First-principles data

| formula | symmetry | method | crystallographic density Dx [g/cm³] | signed distance to the hull of all other phases (positive above) [meV/atom] | atomisation energy per atom [eV/atom] |
|---|---|---|---|---|---|
| Cs3CoF5 | P-43m | r²SCAN | 4.04 | 69 | 3.90 |